Computed values

[r2SCAN] monoclinic GaAlTe₃ (Cc, #9): highest directional κ_L at 300 K (r2SCAN) = 4.96 W/(m·K)